Simulation summary

As4BeMgPbSn [I-4]
functional: DFT-r2SCAN
E_f: -0.24 eV atom⁻¹

SeSn8Te7 [R3m]
functional: r²SCAN+rVV10
mean atomic volume: 31.5 Å^3/atom

BiS4Y6 [Cmcm]
functional: r²SCAN+rVV10
E_f: -1.89 eV atom⁻¹

Al4As6MgSi [I-42d]
functional: DFT-HSE06
calculated bandgap energy: 2.01 eV